DFT results

crystal	space group	theory	modulus of rigidity (G) [GPa]	Young's modulus E [GPa]
Sr5FeMo4O15	C2/m	DFT (r2SCAN)	91	235